First-principles data

crystal; space group; case; method; Sommerfeld coefficient [mJ/(mol K²)]
Se6Sn2V; P-31m; free-standing 2D crystal, 1-layer-thick film; PBEsol+DMFT; 11.808
Zr2FeZn3; R-3m; -; PBEsol+DMFT; 23.988